crystal & space group & theory & result \\
\hline
SnPb3F12 & P4/mmm & PBEsol & unit cell volume (Z = 1) 350.0 Å³ \\
orthorhombic CrO(OH) & Pna21 & r²SCAN+U & volume of the conventional unit cell 125.4 Å³; number of formula units Z 4 \\
Cs2InIrTe2Se2 & R-3m & r2SCAN & volume of the unit cell (hexagonal axes, Z = 3) 740.4 Å³ \\
hexagonal W3B2C2 & P63/mmc & r2SCAN & unit cell volume 140.4 Å³; number of atoms in the cell 14 \\